Crystal & Symmetry & System & expt. & Functional & Remark & Result \\
\hline
MgCoGe & P4/nmm & neutral Co vacancy, Co-rich & - & r2SCAN meta-GGA & - & defect formation energy (no ionic relaxation) 1.04 eV; change in net magnetic moment 0.1 Bohr magnetons \\
TlC3H2S & P-1 & - & - & r2SCAN meta-GGA & - & calculated lowest direct energy gap with spin–orbit effects 1.69 eV \\
Cu$_2$GaBS$_4$ & I-4 & - & - & r²SCAN+rVV10 & - & incompressibility 105 GPa \\
Sc$_3$Co$_7$Zn$_2$ & R-3m & - & - & r²SCAN with spin–orbit coupling & - & magneto-crystalline anisotropy energy density K$_{MCA}$ 0.80 MJ/m³; magnetic anisotropy energy (MAE) 0.12 meV per magnetic atom; anisotropy field 3.1 T; hardness parameter κ 1.57; BH_max limit 82 kJ/m³; spin magnetization μ₀M 0.64 T \\
C$_{18}$H$_{15}$CrNO$_3$ & P-1 & - & - & r²SCAN+rVV10 & - & electric field gradient V$_{zz}$ at N -9.66 ×10²¹ V/m²; N quadrupolar asymmetry parameter η$_Q$ 0.27; absolute value of the nuclear quadrupole coupling constant of nitrogen 4.78 MHz; highest N NQR frequency 3.90 MHz; electric field gradient V$_{zz}$ at Cr 3.53 ×10²¹ V/m²; Cr quadrupolar asymmetry parameter η$_Q$ 0.03 \\
LiTcO$_4$·3H$_2$O & P6$_3$mc & - & - & r²SCAN+rVV10 & - & atomic volume 9.3 Å^3/atom \\
Sr2AuSn & P21/m & - & - & r2SCAN meta-GGA & - & unscreened free-carrier plasma energy ħω_p 2.41 eV; minimum principal-axis bare plasma energy ħω_p,min 1.30 eV; lowest bulk plasmon energy 10.41 eV; LSPR quality factor −ε′/ε″ (λ = 633 nm) 0.24; solar energy absorption of an opaque layer 52 %; VLT (10 nm film) 38 % \\
Mn$_2$MoAl & Fm-3m & - & - & r2SCAN meta-GGA & - & ΔH$_f$ -0.14 eV per atom \\
SrRh2As2 & I4/mmm & (100) surface, 8.1 Å film & - & HSE06 hybrid DFT & doubtful: it includes the strain energy of another functional's geometry & surface energy per unit area 0.82 J/m^2 \\
spinel magnesium orthosilicate & - & cadmium dopant on a silicon site (Cd$_\text{Si}$), doped with 12.5% cadmium & - & r2SCAN meta-GGA & - & a 8.158 Å; average bond length at the dopant site (4 nearest neighbors) 2.078 Å; atomic volume change ΔΩ/Ω$_0$ 3.639 % \\
MoMnB3 & Cmcm & - & - & r²SCAN with spin–orbit coupling & - & magneto-crystalline anisotropy energy density K$_{MCA}$ 0.61 MJ/m³; magnetic anisotropy energy (MAE) 0.16 meV per magnetic atom; anisotropy field 2.8 T; hardness parameter κ 1.58; BH_max limit 61 kJ/m³; spin magnetization μ₀M 0.55 T \\
γ-TiCu & P4/nmm & - & - & r2SCAN meta-GGA & - & calculated bandgap 0.00 eV \\
YCo$_2$Si$_2$ & I4/mmm & - & - & r2SCAN meta-GGA & - & interband imaginary permittivity ε″ at 0.5 eV 47; interband imaginary permittivity ε″ at 0.75 eV 44; interband imaginary permittivity ε″ at 1 eV 27; interband imaginary permittivity ε″ at 1.25 eV 21; interband imaginary permittivity ε″ at 1.5 eV 17; interband imaginary permittivity ε″ at 2 eV 13 \\
CaV$_2$O$_2$F$_8$ & C2/m & holes & - & HSE06 with spin–orbit coupling & - & Seebeck coefficient S at T = 900 K and doping concentration 1e+18 cm⁻³ 852 μV/K; Seebeck coefficient S at T = 900 K and doping concentration 1e+19 cm⁻³ 654 μV/K; Seebeck coefficient S at T = 900 K and doping concentration 1e+20 cm⁻³ 456 μV/K; Seebeck coefficient S at T = 900 K and doping concentration 1e+21 cm⁻³ 258 μV/K \\
NaLiTa2S4 & P-3m1 & - & - & SevenNet-0 (machine-learned potential) & - & softest optical mode frequency at q = 0 (negative if unstable) 36.12 cm-1 \\
Sr$_2$Sb$_2$O$_5$ & C2/m & - & - & HSE06 hybrid DFT & - & softest optical mode frequency at q = 0 (negative if unstable) 57.30 cm-1 \\
Ga$_2$Al$_4$O$_8$(O$_2$) & Pnnm & (110) surface & - & r2SCAN meta-GGA & - & surface energy per unit area 1.14 J/m^2 \\
LiTaO3 & Pnma & - & - & r2SCAN meta-GGA & - & hole mass along the a-axis 1.4 m_e; hole effective mass along the c axis 4.5 m_e; b-axis hole effective mass 13 m_e \\
monoclinic cesium dihydrogen phosphate & P2$_1$/m & - & formation enthalpy -374 kcal/mol (298 K) & optB86b-vdW & - & ΔH$_f$ -1.91 eV per atom \\
Cs$_2$Ni$_3$Ge$_5$ & R-3m & - & - & r²SCAN+rVV10 & - & magnetization M 0.00 Bohr magnetons per atom \\
monoclinic hafnium oxide & P2$_1$/c & sulfur–tungsten defect pair (S$_\text{O}$–W$_\text{Hf}$) & - & HSE06 hybrid DFT & a level of S_O–W_Hf may be missing & E$_b$ for E$_F$ = E$_v$ + E$_g$/2 (positive = bound) 0.43 eV; E$_b$ for neutral defects (positive = bound) 0.65 eV \\
Im-3m Ta(110) on Fm-3m Li2O(111) & - & - & - & r²SCAN+rVV10 & this method failed a lab check: work of separation & ideal work of separation (W$_{sep}$) 0.942 J/m^2 \\
PdP$_2$O$_7$ & P2$_1$/c & 600 K & - & r2SCAN meta-GGA & - & κ$_L$ ∥ a (within one 100 nm grain) 2.4 W m-1 K-1; lattice contribution to the thermal conductivity along b within one grain of size 100 nm 2.3 W m-1 K-1; lattice thermal conductivity along the c axis within a single 100 nm grain 3.1 W m-1 K-1 \\
chromium(III) selenide & P-31c & - & - & r2SCAN meta-GGA & may be too low, without LO-TO splitting & maximum phonon frequency 287 cm-1 \\
Zr$_6$OsNi & I4/mmm & - & - & DFT (PBEsol) & - & calculated bandgap 0.00 eV \\
BaYCuFeO5 & P4mm & - & - & r2SCAN meta-GGA & - & ΔH$_f$ -2.44 eV per atom \\
BiInTeS$_2$ & P2$_1$/m & lead dopant on a bismuth site (Pb$_\text{Bi}$), in the growth environment that most promotes this defect & - & r²SCAN+rVV10 with HSE06 band edges & - & ΔH$_f$ (E$_F$ = E$_{VBM}$ + E$_g$/2) 0.22 eV \\
MgAg$_2$Al & P4/mmm & - & - & r2SCAN meta-GGA & - & average atomic basin volume of magnesium from Bader analysis 6.1 Å^3; average atomic basin volume of silver from Bader analysis 25.4 Å^3; average atomic basin volume of aluminum from Bader analysis 11.0 Å^3 \\
Ca$_2$RhZn$_6$ & P-3m1 & - & - & r2SCAN meta-GGA & - & electric field gradient V$_{zz}$ at Zn -3.78 ×10²¹ V/m²; Zn quadrupolar asymmetry parameter η$_Q$ 0.31; absolute value of the nuclear quadrupole coupling constant of zinc 11.1 MHz; highest Zn NQR frequency 3.28 MHz \\
FrOsF$_6$ & R-3 & - & - & r2SCAN meta-GGA & - & electric field gradient V$_{zz}$ at Fr 7.75 ×10²¹ V/m²; Fr quadrupolar asymmetry parameter η$_Q$ 0.00; electric field gradient V$_{zz}$ at F 13.7 ×10²¹ V/m²; F quadrupolar asymmetry parameter η$_Q$ 0.06 \\
DyAl3Cl12 & P3112 & - & - & r²SCAN+rVV10 shifted to the HSE06 gap & - & refractive index in the long-wavelength limit 1.63; high-frequency relative permittivity 2.66; 589 nm refractive index 1.65; long-wavelength birefringence 0.009; 589 nm birefringence 0.009; V-number 48 \\
ScPdAg & Cmcm & +3% shear, axes [010] and [100] & - & PET-MAD-S 1.6 (machine-learned potential) & - & softest optical mode frequency at q = 0 (negative if unstable) 58.78 cm-1 \\